When In3GaAlN5 (indium gallium aluminum nitride) (No. 160) is calculated with GFN1-xTB (tight binding), the lowest optical phonon at the zone centre (negative if imaginary) is 45.38 cm⁻¹.

When the Y-Mo-Co compound Y2MoCo2 (No. 71) is calculated with PET-OMat-S (machine-learned potential), the lowest optical phonon at the zone centre (negative if imaginary) is 120.6 cm⁻¹.

When BeZn3O4 (I-42m) (at 7.5 GPa) is calculated with SevenNet-0 (machine-learned potential), the lowest optical phonon at the zone centre (negative if imaginary) is 136.4 cm⁻¹.

We ran r²SCAN on IrCuO4 (iridium copper oxide) (No. 109) and found that its lowest optical phonon at the zone centre (negative if imaginary) is 131.2 cm⁻¹.

When yuanjiangite (SnAu) (under biaxial strain of +2.4% in the (0001) plane) is calculated with vdW-DF, the lowest optical phonon at the zone centre (negative if imaginary) is 41.59 cm⁻¹.

When YCu3As2 (yttrium copper arsenide) (No. 164) (constrained to the YCu3P2 lattice) is calculated with PBEsol, the lowest optical phonon at the zone centre (negative if imaginary) is 114.2 cm⁻¹.

When CaO2 (calcium oxide) (No. 205) is calculated with LDA, the lowest optical phonon at the zone centre (negative if imaginary) is 111.6 cm⁻¹, the mean electronic relative permittivity is 3.352, the long-wavelength refractive index (mean over directions) is 1.831 and the birefringence (extraordinary less ordinary index) is 0.000. Experiment gives CaO2 (tetragonal, I4/mmm) a refractive index of 1.895 (at 589 nm).

We ran PBEsol on InGa2AlP4 (indium gallium aluminum phosphide) (No. 111) and found that its lowest optical phonon at the zone centre (negative if imaginary) is 78.23 cm⁻¹, its mean lattice thermal conductivity at 300 K is 40.65 W/(m K), its lattice thermal conductivity across the c axis at 300 K is 39.71 W/(m K), its lattice thermal conductivity along the c axis at 300 K is 42.55 W/(m K) and its mean lattice thermal conductivity at 300 K with a single isotope of each element is 41.47 W/(m K).

When the Ca-Mg-In compound CaMgIn2 (No. 225) is calculated with optPBE-vdW, the lowest optical phonon at the zone centre (negative if imaginary) is 79.86 cm⁻¹.

We ran PBEsol on Heusler Co2FeIn (Fm-3m) and found that its lowest optical phonon at the zone centre (negative if imaginary) is 181.1 cm⁻¹.

When Zn6S5Te (No. 8) is calculated with Stillinger-Weber (force field), the lowest optical phonon at the zone centre (negative if imaginary) is 71.93 cm⁻¹.

We ran r2SCAN+D4 on Zn2Si2PAs3 (No. 5) and found that its lowest optical phonon at the zone centre (negative if imaginary) is 85.66 cm⁻¹, its mean electronic relative permittivity is 10.53 and its long-wavelength refractive index (mean over directions) is 3.244.

We ran PET-OMat-S (machine-learned potential) on Fe2Al3Ga (C2) and found that its lowest optical phonon at the zone centre (negative if imaginary) is 106.5 cm⁻¹.

We ran rVV10 on Pt5Se6Te4 (No. 156) (+2.25% uniaxial deformation along [11-20], cell otherwise fixed) and found that its lowest optical phonon at the zone centre (negative if imaginary) is 18.03 cm⁻¹.

We ran Tersoff (force field) on Ge3Si7 (R3m) (+1.5% biaxial strain in the (0001) plane) and found that its lowest optical phonon at the zone centre (negative if imaginary) is 69.03 cm⁻¹.

When Ga4In2NP4As (No. 1) is calculated with HSE06, the lowest optical phonon at the zone centre (negative if imaginary) is 70.16 cm⁻¹.

We ran PBEsol on NaRhO2 (sodium rhodium oxide) (No. 160) and found that its lowest optical phonon at the zone centre (negative if imaginary) is 141.2 cm⁻¹, its mean lattice thermal conductivity at 300 K is 27.86 W/(m K), its lattice thermal conductivity across the c axis at 300 K is 38.20 W/(m K), its lattice thermal conductivity along the c axis at 300 K is 7.177 W/(m K) and its mean lattice thermal conductivity at 300 K with a single isotope of each element is 27.89 W/(m K).

When AlCdSbSe (No. 160) (-3% biaxial strain in (0001), no Poisson relaxation) is calculated with HSE06, the lowest optical phonon at the zone centre (negative if imaginary) is 41.48 cm⁻¹.

We ran PET-OMAD-S+D3(BJ) (machine-learned potential) on Rb4HgSb2 (rubidium mercury antimonide) (No. 166) and found that its lowest optical phonon at the zone centre (negative if imaginary) is 39.95 cm⁻¹, its mean lattice thermal conductivity at 300 K is 0.630 W/(m K), its lattice thermal conductivity across the c axis at 300 K is 0.664 W/(m K), its lattice thermal conductivity along the c axis at 300 K is 0.563 W/(m K) and its mean lattice thermal conductivity at 300 K with a single isotope of each element is 0.631 W/(m K).

We ran PET-OMAD-S (machine-learned potential) on Zn3Cd3S2Te4 (No. 8) and found that its lowest optical phonon at the zone centre (negative if imaginary) is 21.25 cm⁻¹.

We ran r²SCAN on the Ag-Zn compound Ag2Zn (No. 69) and found that its lowest optical phonon at the zone centre (negative if imaginary) is 95.50 cm⁻¹.

We ran PBEsol on CsRbCd2P2 (cesium rubidium cadmium phosphide) (No. 99) (under biaxial strain of +0.8% in the (001) plane) and found that its lowest optical phonon at the zone centre (negative if imaginary) is 61.56 cm⁻¹.

When PbCdTe2 (lead cadmium telluride) (No. 156) is calculated with PET-MAD-S 1.6 (machine-learned potential), the lowest optical phonon at the zone centre (negative if imaginary) is 15.27 cm⁻¹.

When MoTiS3Se (No. 156) is calculated with rVV10, the lowest optical phonon at the zone centre (negative if imaginary) is 26.85 cm⁻¹.

We ran MACE-MPA-0 (machine-learned potential) on HgPb3Se3Te (R3m) and found that its lowest optical phonon at the zone centre (negative if imaginary) is 27.43 cm⁻¹.

We ran LDA on NiAs-type TiSe (No. 194) (+2% biaxial strain in (11-20), no Poisson relaxation) and found that its lowest optical phonon at the zone centre (negative if imaginary) is 167.2 cm⁻¹.

When Au2AsPSe8 (No. 5) is calculated with r²SCAN, the lowest optical phonon at the zone centre (negative if imaginary) is -32.98 cm⁻¹.

We ran PBEsol on BaSrIr2Ge6 (barium strontium iridium germanide) (No. 38) and found that its lowest optical phonon at the zone centre (negative if imaginary) is 81.20 cm⁻¹.

We ran PET-OMat-S (machine-learned potential) on the Ta-Pd compound Ta3Pd (No. 63) and found that its lowest optical phonon at the zone centre (negative if imaginary) is 60.20 cm⁻¹.

When RbIO3 (No. 160) is calculated with LDA, the lowest optical phonon at the zone centre (negative if imaginary) is 96.89 cm⁻¹.

We ran PBEsol on Al4P3As (No. 160) (external pressure of 8 GPa) and found that its lowest optical phonon at the zone centre (negative if imaginary) is 57.82 cm⁻¹, its mean lattice thermal conductivity at 300 K is 32.75 W/(m K), its lattice thermal conductivity across the c axis at 300 K is 38.22 W/(m K) and its mean lattice thermal conductivity at 300 K with a single isotope of each element is 32.75 W/(m K).

When VTi3C4 (I4/mmm) is calculated with PET-MAD-S 1.6 (machine-learned potential), the lowest optical phonon at the zone centre (negative if imaginary) is 205.5 cm⁻¹.